{"formula": "CuSeO4", "sg": "P21/m", "xc": "r²SCAN", "elastic constant (C11) [GPa]": 142, "elastic constant (C12) [GPa]": 47.3, "elastic constant (C13) [GPa]": 54.6, "elastic constant (C22) [GPa]": 74.6, "elastic constant (C23) [GPa]": 40.9, "elastic constant (C33) [GPa]": 92.2}
{"formula": "In3AlAs4", "sg": "P-4m2", "xc": "r2SCAN+D4+SOC", "volume [Å³ per atom]": 26.7}
{"formula": "monoclinic AuCrTe4 (gold chromium telluride)", "sg": "#10", "xc": "r2SCAN+rVV10", "bulk modulus [GPa]": 38}
{"formula": "tetragonal Mg4Zn intermetallic", "sg": "#87", "xc": "r²SCAN", "interband ε2 (0.5 eV)": 119, "interband ε2 (0.75 eV)": 98, "interband ε2 (1 eV)": 55, "interband ε2 (1.25 eV)": 46, "interband ε2 (1.5 eV)": 26, "interband ε2 (2 eV)": 9.0}
{"formula": "monoclinic Sr2Ga2Ge (strontium gallium germanide)", "sg": "#12", "xc": "r²SCAN", "mean Bader charge (Sr) [e]": 1.33, "mean Bader charge (Ga) [e]": -0.76, "mean Bader charge (Ge) [e]": -1.15}
{"formula": "hexagonal Ca6AlN5 (calcium aluminum nitride)", "sg": "#193", "xc": "r2SCAN + SOC", "remark": "The undoped crystal's own electrons and holes change the coefficient by 10 μV/K or more up to 10¹⁹ per cm³ at 900 K, and the second set's often at heavier doping and lower temperature too. Those values, of which some even have their sign reversed, hang on the gap, and on giving electrons and holes the same relaxation time. r2SCAN usually makes a gap too narrow", "undoped conductivity over relaxation time (600 K) [×10¹⁸ per Ω m s]": 0.0010, "undoped conductivity over relaxation time (900 K) [×10¹⁸ per Ω m s]": 0.040}
{"formula": "orthorhombic Y4O4S3", "sg": "#38", "xc": "r²SCAN", "strongest Raman line [cm-1]": 416, "strongest Raman line percent of area": 82, "strongest Raman line efficiency [×10⁻⁹ per cm per sr]": 16000, "total Raman efficiency [×10⁻⁹ per cm per sr]": 20000, "mean electronic permittivity": 5.47}
{"formula": "glassy Te-Se-Si-Sb (23.2 at.% Se, 19 at.% Si and 6 at.% Sb, balance Te)", "xc": "r2SCAN+D3", "remark": "a learned potential made the glass", "formation energy [eV/atom]": -0.093}
{"formula": "barium(110) on a bixbyite-structured scandium oxide (110) substrate", "xc": "r2SCAN+rVV10", "spacing [Å]": 2.25}
{"formula": "tetragonal NiPt2Cu intermetallic", "sg": "#139", "xc": "r²SCAN", "site moments (Ni) [μB]": 1.10, "site moments (Pt) [μB]": 0.29, "site moments (Cu) [μB]": 0.05}
{"formula": "orthorhombic Pb6WO12B2", "sg": "#63", "xc": "r²SCAN", "electronic permittivity by r2SCAN": 4.55}
{"formula": "RbCuO2", "sg": "Cmcm", "xc": "PBEsol+DMFT", "calculated band gap [eV]": 1.67}